r²SCAN predicts that CaMgRhH₅ in P4/nmm, No. 129 has a unit cell volume of 162.7 Å³ and a number of atoms in the cell of 16.